First-principles data

Compound & Symmetry & Functional & Remark & Magnetic moment per formula unit [μB] \\
\hline
DyAlO$_{3}$ perovskite & - & PBEsol+SOC & other calculations of this phase find no net moment & 4.91 \\
NaZn$_{4}$AsTe$_{3}$ & P6$_{3}$mc & HSE06+D3 & - & 0.00 \\
gamma-InSe & R3m & vdW-DF3-opt2 & - & 0.00 \\
MnNbF$_{6}$ (manganese niobium fluoride) & P-1 & r2SCAN meta-GGA & - & 0.00 \\
LiMnPaS4 & Imma & r2SCAN meta-GGA & - & 0.00 \\
BaMn$_{2}$Sb$_{2}$ (barium manganese antimonide) & I4/mmm & r2SCAN+rVV10 & - & 0.00 \\
CuAlCr$_{4}$S$_{8}$ (copper aluminum chromium sulfide) & F-43m & rSCAN & other calculations of this phase find no net moment & 12.00 \\
alpha-MoB & - & r2SCAN meta-GGA & - & 0.00 \\
HgF$_{2}$ (mercury fluoride) & P4$_{2}$/mnm & DFT (PBE) & - & 0.00 \\
W-Co-Al compound WCo$_{6}$Al & Fm-3m & r2SCAN meta-GGA & - & 0.00 \\
YBiAl2O6 & Pmn21 & r2SCAN meta-GGA & - & 0.00 \\
Fe$_{5}$Si$_{3}$ (iron silicide) & P6$_{3}$/mcm & r2SCAN meta-GGA & - & 0.00 \\